DFT results

DFT (PBE) run on SrCaS₂ in No. 123 finished: energy of mixing from SrS and CaS in the Fm-3m structure = 29.46 meV/atom